formula; space group; method; result
CaZnF4; I4_1/a, tetragonal; r2SCAN with spin–orbit coupling; "VB spin splitting 0.00 meV; linear spin-splitting coefficient for holes 0.00 eV Å; spin splitting of the conduction band 0.00 meV; linear spin-splitting coefficient of the conduction band 0.00 eV Å"
LaY5Au6; Cmmm, orthorhombic; DFT-r2SCAN; mean ε2 over 800–2500 nm (interband only, no Drude term) 31
AgMnPuO6; P-31c; DFT-r2SCAN; "effective density of states for holes at T = 300 K 5e+19 cm^-3; energy separation to the next valence band of the same spin 0.00 eV; energy spacing ΔE between the α- and β-spin valence-band tops 0.50 eV"
DyPdAl; Pnma, orthorhombic; DFT-r2SCAN; "abs. cross section per particle volume (small sphere in water, 400–700 nm) 20 μm²/μm³; abs. cross section per particle volume (small sphere in water, 700–1350 nm) 4.5 μm²/μm³"